ScTaFe$_{2}$ (No. 123) was studied in DFT (r2SCAN), where its imaginary part of the interband dielectric function at 0.5 eV equals 42, its imaginary part of the interband dielectric function at 0.75 eV equals 31, its imaginary part of the interband dielectric function at 1 eV equals 29, its imaginary part of the interband dielectric function at 1.25 eV equals 26, its imaginary part of the interband dielectric function at 1.5 eV equals 26 and its imaginary part of the interband dielectric function at 2 eV equals 23.